LaCrGeO₅ (Pbam, #55) by r2SCAN+U -> maximum integrated spin magnetization within an atomic sphere 2.40 μ_B, energy of the most stable non-altermagnetic spin configuration with respect to the most stable altermagnetic one -42 meV per magnetic atom